Computed values

We ran r2SCAN on Zr<sub>6</sub>Ir<sub>2</sub>N in P2<sub>1</sub>/c and found that its free-carrier plasma frequency is 1.70 eV, its RMS Fermi velocity is 1.72 ×10⁵ m/s, its electrical resistivity times electron MFP is 32.0 ×10⁻¹⁶ Ω m², its smallest intraband plasma frequency is 1.53 eV, its Drude plasma energy (maximum over directions) is 1.92 eV and its figure of merit ρλ along the optimal transport axis is 26.4 ×10⁻¹⁶ Ω m². We ran r2SCAN on Y<sub>2</sub>IrSe in R-3m and found that its free-carrier plasma frequency is 3.99 eV, its RMS Fermi velocity is 5.04 ×10⁵ m/s, its electrical resistivity times electron MFP is 16.5 ×10⁻¹⁶ Ω m², its smallest intraband plasma frequency is 3.82 eV, its Drude plasma energy (maximum over directions) is 4.08 eV and its figure of merit ρλ along the optimal transport axis is 15.6 ×10⁻¹⁶ Ω m². We ran r2SCAN on DyGa<sub>3</sub> in R-3m and found that its free-carrier plasma frequency is 3.69 eV, its RMS Fermi velocity is 6.12 ×10⁵ m/s, its electrical resistivity times electron MFP is 24.6 ×10⁻¹⁶ Ω m², its smallest intraband plasma frequency is 3.36 eV, its Drude plasma energy (maximum over directions) is 4.28 eV and its figure of merit ρλ along the optimal transport axis is 20.0 ×10⁻¹⁶ Ω m². When Sc8P3NS4 in R-3m is calculated with r2SCAN, the free-carrier plasma frequency is 3.74 eV, the RMS Fermi velocity is 5.20 ×10⁵ m/s, the electrical resistivity times electron MFP is 19.4 ×10⁻¹⁶ Ω m², the smallest intraband plasma frequency is 3.33 eV, the Drude plasma energy (maximum over directions) is 3.93 eV and the figure of merit ρλ along the optimal transport axis is 17.8 ×10⁻¹⁶ Ω m². We ran r2SCAN on Ti<sub>2</sub>NbBi in P4/mmm and found that its free-carrier plasma frequency is 3.87 eV, its RMS Fermi velocity is 3.83 ×10⁵ m/s, its electrical resistivity times electron MFP is 13.7 ×10⁻¹⁶ Ω m², its smallest intraband plasma frequency is 3.44 eV, its Drude plasma energy (maximum over directions) is 4.60 eV and its figure of merit ρλ along the optimal transport axis is 9.75 ×10⁻¹⁶ Ω m². When Zn3Al2 in R-3m is calculated with r2SCAN, the free-carrier plasma frequency is 9.49 eV, the RMS Fermi velocity is 14.0 ×10⁵ m/s, the electrical resistivity times electron MFP is 7.98 ×10⁻¹⁶ Ω m², the smallest intraband plasma frequency is 8.93 eV, the Drude plasma energy (maximum over directions) is 9.76 eV and the figure of merit ρλ along the optimal transport axis is 7.48 ×10⁻¹⁶ Ω m². When Zr<sub>3</sub>As<sub>2</sub> in Pnma is calculated with r2SCAN, the free-carrier plasma frequency is 2.06 eV, the RMS Fermi velocity is 2.48 ×10⁵ m/s, the electrical resistivity times electron MFP is 32.3 ×10⁻¹⁶ Ω m², the smallest intraband plasma frequency is 1.68 eV, the Drude plasma energy (maximum over directions) is 2.43 eV and the figure of merit ρλ along the optimal transport axis is 26.9 ×10⁻¹⁶ Ω m². When Mn<sub>3</sub>GeC in Cmcm is calculated with r2SCAN, the free-carrier plasma frequency is 2.44 eV, the RMS Fermi velocity is 2.72 ×10⁵ m/s, the electrical resistivity times electron MFP is 24.4 ×10⁻¹⁶ Ω m², the smallest intraband plasma frequency is 1.51 eV, the Drude plasma energy (maximum over directions) is 2.91 eV and the figure of merit ρλ along the optimal transport axis is 18.5 ×10⁻¹⁶ Ω m². We ran r2SCAN on YMnAl<sub>4</sub> in Pmma and found that its free-carrier plasma frequency is 2.84 eV, its RMS Fermi velocity is 4.17 ×10⁵ m/s, its electrical resistivity times electron MFP is 29.0 ×10⁻¹⁶ Ω m², its smallest intraband plasma frequency is 2.69 eV, its Drude plasma energy (maximum over directions) is 2.97 eV and its figure of merit ρλ along the optimal transport axis is 26.8 ×10⁻¹⁶ Ω m². We ran r2SCAN on YNbNi10 in Pmmm and found that its free-carrier plasma frequency is 3.32 eV, its RMS Fermi velocity is 2.61 ×10⁵ m/s, its electrical resistivity times electron MFP is 13.0 ×10⁻¹⁶ Ω m², its smallest intraband plasma frequency is 2.67 eV, its Drude plasma energy (maximum over directions) is 3.93 eV and its figure of merit ρλ along the optimal transport axis is 9.35 ×10⁻¹⁶ Ω m². When Li<sub>3</sub>Mn<sub>2</sub>NpSe<sub>6</sub> in C2/m is calculated with r2SCAN, the free-carrier plasma frequency is 1.14 eV, the RMS Fermi velocity is 1.59 ×10⁵ m/s, the electrical resistivity times electron MFP is 65.8 ×10⁻¹⁶ Ω m², the smallest intraband plasma frequency is 0.98 eV, the Drude plasma energy (maximum over directions) is 1.33 eV and the figure of merit ρλ along the optimal transport axis is 51.2 ×10⁻¹⁶ Ω m². We ran r2SCAN on Sc<sub>2</sub>NbAlB<sub>8</sub> in P6/mmm and found that its free-carrier plasma frequency is 4.16 eV, its RMS Fermi velocity is 5.99 ×10⁵ m/s, its electrical resistivity times electron MFP is 17.7 ×10⁻¹⁶ Ω m², its smallest intraband plasma frequency is 4.03 eV, its Drude plasma energy (maximum over directions) is 4.23 eV and its figure of merit ρλ along the optimal transport axis is 16.2 ×10⁻¹⁶ Ω m². We ran r2SCAN on Hf3Ti3CoAs2 in P-62m and found that its free-carrier plasma frequency is 3.18 eV, its RMS Fermi velocity is 2.95 ×10⁵ m/s, its electrical resistivity times electron MFP is 14.8 ×10⁻¹⁶ Ω m², its smallest intraband plasma frequency is 1.96 eV, its Drude plasma energy (maximum over directions) is 4.76 eV and its figure of merit ρλ along the optimal transport axis is 6.54 ×10⁻¹⁶ Ω m². We ran r2SCAN on Y2NiRh in P21/m and found that its free-carrier plasma frequency is 3.80 eV, its RMS Fermi velocity is 4.43 ×10⁵ m/s, its electrical resistivity times electron MFP is 16.2 ×10⁻¹⁶ Ω m², its smallest intraband plasma frequency is 3.16 eV, its Drude plasma energy (maximum over directions) is 4.11 eV and its figure of merit ρλ along the optimal transport axis is 14.1 ×10⁻¹⁶ Ω m². When MgPt<sub>2</sub>Si<sub>2</sub> in C2/m is calculated with r2SCAN, the free-carrier plasma frequency is 4.58 eV, the RMS Fermi velocity is 7.11 ×10⁵ m/s, the electrical resistivity times electron MFP is 17.4 ×10⁻¹⁶ Ω m², the smallest intraband plasma frequency is 3.94 eV, the Drude plasma energy (maximum over directions) is 5.26 eV and the figure of merit ρλ along the optimal transport axis is 13.3 ×10⁻¹⁶ Ω m². When Y<sub>5</sub>Ag<sub>3</sub> in P4/mmm is calculated with r2SCAN, the free-carrier plasma frequency is 3.06 eV, the RMS Fermi velocity is 3.99 ×10⁵ m/s, the electrical resistivity times electron MFP is 22.6 ×10⁻¹⁶ Ω m², the smallest intraband plasma frequency is 1.09 eV, the Drude plasma energy (maximum over directions) is 3.66 eV and the figure of merit ρλ along the optimal transport axis is 15.8 ×10⁻¹⁶ Ω m². We ran r2SCAN on NbCrB in Pnma and found that its free-carrier plasma frequency is 3.24 eV, its RMS Fermi velocity is 3.36 ×10⁵ m/s, its electrical resistivity times electron MFP is 16.9 ×10⁻¹⁶ Ω m², its smallest intraband plasma frequency is 2.74 eV, its Drude plasma energy (maximum over directions) is 3.53 eV and its figure of merit ρλ along the optimal transport axis is 14.3 ×10⁻¹⁶ Ω m². When Zr<sub>10</sub>Sn<sub>3</sub>Bi<sub>3</sub> in P-62m is calculated with r2SCAN, the free-carrier plasma frequency is 2.27 eV, the RMS Fermi velocity is 2.81 ×10⁵ m/s, the electrical resistivity times electron MFP is 32.0 ×10⁻¹⁶ Ω m², the smallest intraband plasma frequency is 1.21 eV, the Drude plasma energy (maximum over directions) is 3.54 eV and the figure of merit ρλ along the optimal transport axis is 15.4 ×10⁻¹⁶ Ω m². When BaCo<sub>6</sub>As<sub>4</sub> in I4/mmm is calculated with r2SCAN, the free-carrier plasma frequency is 3.26 eV, the RMS Fermi velocity is 3.85 ×10⁵ m/s, the electrical resistivity times electron MFP is 18.2 ×10⁻¹⁶ Ω m², the smallest intraband plasma frequency is 2.19 eV, the Drude plasma energy (maximum over directions) is 3.68 eV and the figure of merit ρλ along the optimal transport axis is 14.4 ×10⁻¹⁶ Ω m². We ran r2SCAN on ThAl<sub>3</sub> in P6<sub>3</sub>/mmc and found that its free-carrier plasma frequency is 4.58 eV, its RMS Fermi velocity is 5.58 ×10⁵ m/s, its electrical resistivity times electron MFP is 14.0 ×10⁻¹⁶ Ω m², its smallest intraband plasma frequency is 4.24 eV, its Drude plasma energy (maximum over directions) is 5.19 eV and its figure of merit ρλ along the optimal transport axis is 11.6 ×10⁻¹⁶ Ω m². When La<sub>8</sub>CoRh<sub>3</sub> in R-3m is calculated with r2SCAN, the free-carrier plasma frequency is 2.88 eV, the RMS Fermi velocity is 3.36 ×10⁵ m/s, the electrical resistivity times electron MFP is 21.6 ×10⁻¹⁶ Ω m², the smallest intraband plasma frequency is 2.47 eV, the Drude plasma energy (maximum over directions) is 3.06 eV and the figure of merit ρλ along the optimal transport axis is 19.5 ×10⁻¹⁶ Ω m². When CaPd4Bi2 in P42/mnm is calculated with r2SCAN, the free-carrier plasma frequency is 3.31 eV, the RMS Fermi velocity is 4.98 ×10⁵ m/s, the electrical resistivity times electron MFP is 23.9 ×10⁻¹⁶ Ω m², the smallest intraband plasma frequency is 2.67 eV, the Drude plasma energy (maximum over directions) is 4.32 eV and the figure of merit ρλ along the optimal transport axis is 15.2 ×10⁻¹⁶ Ω m². We ran r2SCAN on MgRhCuAg in F-43m and found that its free-carrier plasma frequency is 5.23 eV, its RMS Fermi velocity is 8.26 ×10⁵ m/s and its electrical resistivity times electron MFP is 15.1 ×10⁻¹⁶ Ω m². We ran r2SCAN on Ba<sub>2</sub>Pd<sub>4</sub>SbAs<sub>3</sub> in P-4m2 and found that its free-carrier plasma frequency is 3.74 eV, its RMS Fermi velocity is 4.63 ×10⁵ m/s, its electrical resistivity times electron MFP is 18.5 ×10⁻¹⁶ Ω m², its smallest intraband plasma frequency is 1.54 eV, its Drude plasma energy (maximum over directions) is 4.45 eV and its figure of merit ρλ along the optimal transport axis is 13.3 ×10⁻¹⁶ Ω m².